Computed values

* IrPt3Ge4 in Pm, #6: DFT (r2SCAN) C11 273 GPa, C12 152 GPa, C13 123 GPa, C22 236 GPa, C23 126 GPa, C33 249 GPa
* SrS2O6 in R3: r2SCAN+rVV10 and r2SCAN C15 0.7 GPa
* Ag6Zn in R-3m, #166: DFT (r2SCAN) (remark: elastically unstable) C11 146 GPa, C12 90.5 GPa, C13 69.0 GPa, C33 174 GPa, C44 10.3 GPa, C14 22.5 GPa
* C2H8Ag2ClN5O3S2 in P-1: r2SCAN+rVV10 C44 11.5 GPa, C55 9.9 GPa, C66 6.1 GPa, C14 -4.6 GPa, C15 -1.9 GPa, C16 -1.0 GPa
* C16H15 in P-1, #2: r2SCAN+rVV10 C45 2.8 GPa, C46 1.4 GPa, C56 -0.1 GPa
* BaY2S4 in Pnma: r2SCAN+rVV10 C44 42.1 GPa, C55 29.7 GPa, C66 35.8 GPa
* Ag5BS4 in Pmmn: DFT (r2SCAN) C11 95.3 GPa, C12 40.6 GPa, C13 66.3 GPa, C22 69.7 GPa, C23 56.5 GPa, C33 93.4 GPa
* tetrafluoroammonium tetrafluoroborate ((NF4)(BF4)) in Pbcm, #57: r2SCAN+rVV10 C44 19.8 GPa, C55 9.1 GPa, C66 14.5 GPa
* La2Mg4RuPd in Amm2, #38: DFT (r2SCAN) C11 69.3 GPa, C12 50.7 GPa, C13 33.5 GPa, C22 77.2 GPa, C23 30.3 GPa, C33 92.1 GPa
* BaCuN in C2/c, #15: DFT (r2SCAN) C44 22.7 GPa, C55 23.2 GPa, C66 25.8 GPa, C15 0.9 GPa, C25 -2.6 GPa, C35 1.4 GPa
* Ca2Ag3InAl4 in P-4m2: DFT (r2SCAN) C11 97.7 GPa, C12 39.7 GPa, C13 59.4 GPa, C33 90.7 GPa, C44 29.0 GPa, C66 29.2 GPa
* YRhP in P213, #198: DFT (r2SCAN) C11 172 GPa, C12 114 GPa, C44 54.4 GPa
* BiMg2SbO6 in R3, #146: DFT (r2SCAN) C15 15.5 GPa
* Sc2IrCuAl4 in Amm2: DFT (r2SCAN) C11 171 GPa, C12 101 GPa, C13 68.1 GPa, C22 208 GPa, C23 64.1 GPa, C33 208 GPa
* bismuth diselenide (BiSe2) in C2/m, #12: r2SCAN+rVV10 C46 -5.0 GPa
* Fe2Ni5Pt4 in C2/m, #12: DFT (r2SCAN) C11 365 GPa, C12 184 GPa, C13 129 GPa, C22 302 GPa, C23 189 GPa, C33 337 GPa
* V6MnFe in I4/mmm, #139: DFT (r2SCAN) C11 211 GPa, C12 85.9 GPa, C13 60.7 GPa, C33 269 GPa, C44 65.9 GPa, C66 101 GPa
* C12H17NOZn in P-1, #2: r2SCAN+rVV10 C24 -0.2 GPa, C25 0.6 GPa, C26 2.2 GPa, C34 0.8 GPa, C35 -0.1 GPa, C36 1.6 GPa
* Y3RuSn3 in C2/m: DFT (r2SCAN) C44 52.3 GPa, C55 32.1 GPa, C66 32.5 GPa, C15 -1.3 GPa, C25 2.1 GPa, C35 5.5 GPa
* V2Ru3Ge in Cmmm, #65: DFT (r2SCAN) C11 431 GPa, C12 161 GPa, C13 182 GPa, C22 423 GPa, C23 183 GPa, C33 383 GPa
* Ti3Pt4As4 in I-42m: DFT (r2SCAN) C11 178 GPa, C12 125 GPa, C13 121 GPa, C33 176 GPa, C44 58.0 GPa, C66 66.2 GPa
* RuPd4Al5 in P4/mmm, #123: DFT (r2SCAN) C11 259 GPa, C12 150 GPa, C13 135 GPa, C33 262 GPa, C44 95.1 GPa, C66 102 GPa
* AgGeO(AsO4) in C2/c: DFT (r2SCAN) C46 10.0 GPa
* BaNiCo3O8 in R-3m, #166: r2SCAN+U C11 201 GPa, C12 38.6 GPa, C13 16.8 GPa, C33 136 GPa, C44 17.4 GPa, C14 -5.2 GPa